First-principles data

Crystal  Symmetry  Functional  Result
monoclinic Sr2La3H13  C2, No. 5  r2SCAN  unit cell volume 450.4 Å³; number of atoms in the cell 36
Ag2AuAl  P4/mmm  PET-OMAD-S (machine-learned potential)  unit cell volume (Z = 1) 65.12 Å³
tetragonal MgSc2Ru  P4/mmm, No. 123  PBEsol  unit cell volume (Z = 1) 78.72 Å³; volume per atom 19.68 Å³
tetragonal Ca3HfRh4  P4/mmm, No. 123  r2SCAN  unit cell volume (8 atoms) 151.4 Å³
BaSrPb2O6  Fm-3m  r2SCAN  unit cell volume (40 atoms) 618.8 Å³
tetragonal Na3O4F  I4/mmm, No. 139  HSEsol  unit cell volume 185.6 Å³; number of formula units Z 2
La2InGa  Fm-3m  r2SCAN  unit cell volume (16 atoms) 464.6 Å³
PtZnGe  Pnma  r2SCAN  unit cell volume (12 atoms) 190.6 Å³
HfH2Br2  P-3m1  optB86b-vdW  unit cell volume (Z = 1) 77.95 Å³; volume per atom 15.59 Å³
monoclinic Zr4Fe2Ga5  P2/m, No. 10  r2SCAN  unit cell volume (11 atoms) 193.5 Å³
wurtzite CdS  -  PBE+D3(BJ)  unit cell volume (Z = 2) 100.9 Å³; volume per atom 25.22 Å³
monoclinic Cu2ZnSiSe2Te2  C2, No. 5  LDA  unit cell volume 365.1 Å³; number of atoms in the cell 16
monoclinic Sc6Sb2PS3  C2/m, No. 12  PBEsol  unit cell volume (24 atoms) 470.8 Å³
trigonal Nb2TiO6  P-3m1, No. 164  PBEsol  unit cell volume (Z = 1) 88.33 Å³
C42H24N16S2  P-1  r2SCAN+D3(BJ)  unit cell volume 929.6 Å³; number of formula units Z 1
tetragonal WCu4  I4/m, No. 87  PET-OMat-S (machine-learned potential)  unit cell volume 127.3 Å³; number of formula units Z 2
tetragonal NaCdPO4  I-4, No. 82  vdW-DF3-opt2  unit cell volume (Z = 2) 217.0 Å³; volume per atom 15.50 Å³
Ca3AsPO8  R3m  r2SCAN  unit cell volume (hexagonal axes, Z = 3) 470.2 Å³
orthorhombic V5B2S2  Cmce, No. 64  PBEsol  unit cell volume (36 atoms) 392.0 Å³
triclinic C12H12BiBr3N2  P-1, No. 2  r2SCAN+rVV10  unit cell volume 765.6 Å³; number of atoms in the cell 60; volume per atom 12.76 Å³
cubic ZnZrIrNi  F-43m, No. 216  PBEsol  unit cell volume 235.5 Å³; number of atoms in the cell 16
tetragonal Pt5GeP  P4/mmm, No. 123  PBEsol  unit cell volume 105.7 Å³; number of atoms in the cell 7
PdF2-type MgF2  -  r2SCAN  unit cell volume (Z = 4) 120.2 Å³
orthorhombic La2RuSn  Pnma, No. 62  r2SCAN  unit cell volume (Z = 4) 461.4 Å³